Calculated properties

tetragonal Ba<sub>3</sub>Ir<sub>4</sub>Si<sub>16</sub> [I4/mmm, no. 139] was studied in r2SCAN meta-GGA, where its C<sub>abs</sub>/V of a small sphere in water (400–700 nm) equals 18 μm²/μm³ and its C<sub>abs</sub>/V of a small sphere in water (700–1350 nm) equals 5.9 μm²/μm³.

monoclinic ZrNbO<sub>4</sub> [C2/m, no. 12] was studied in r2SCAN meta-GGA (remark: has imaginary modes; without LO-TO splitting), where its highest phonon wavenumber at q = 0 (without LO–TO splitting) equals 816 cm⁻¹.

Within r²SCAN+rVV10, cubic Rb<sub>4</sub>Pa<sub>3</sub>PuS<sub>12</sub> [Im-3m, no. 229] is found to have an energy above hull (E<sub>hull</sub>) of 56 meV/atom, an energy of cohesion of 4.93 eV per atom, a mass density of 4.87 g/cm^3 and a ΔH<sub>f</sub> (incl. SOC) of -1.723 eV per atom.

Within r²SCAN+rVV10, amorphous Sb18As8Te47Se27 (remark: a learned potential made the glass) is found to have an electronic dielectric constant of 15.8 and a static relative permittivity of 35.1.